Calculated properties

[r2SCAN meta-GGA] Pd3AuSn2Sb6 in R-3: elastic constant (C11) = 110 GPa, elastic constant (C12) = 77.6 GPa, elastic constant (C13) = 73.0 GPa, elastic constant (C33) = 123 GPa, elastic constant (C44) = 23.8 GPa, elastic constant (C14) = 3.6 GPa
[r2SCAN meta-GGA] MnGa2 in P-1, (121) surface: surface energy = 0.90 J/m²